Compound & Symmetry & Theory & Result \\
\hline
Sb2Te3Se2 & Cm & r2SCAN+D3(BJ) & unit-cell volume (Z = 2) 497.8 Å³ \\
ordered InGa$_{0.5}$Al$_{0.5}$S$_3$ & No. 187 & vdW-DF-C09 & unit-cell volume (10 atoms) 211.6 Å³ \\
ordered Si$_{2.5}$Ge$_{0.5}$N$_4$ & No. 166 & MACE-MPA-0 (machine-learned potential) & unit-cell volume (hexagonal axes) 367.0 Å³; number of atoms in the cell 42; volume per atom 8.737 Å³ \\
Si2 Sn1 & No. 156 & r2SCAN & unit-cell volume 149.1 Å³; number of atoms in the cell 6 \\